Computed values

ordered Hf₀.₅Zr₀.₅O₂ (space group Pc), (Ga_Hf–La_Hf) defect complex, chemically ordered alloy | DFT (r2SCAN) (remark: the host may rearrange around Ga_Hf–La_Hf(0)) | metastable (-/0) acceptor level above the valence band 0.90 eV
Er2Ru3Si5 (space group Ibam) | DFT (r2SCAN) | DOS at the Fermi level 0.15 per eV per atom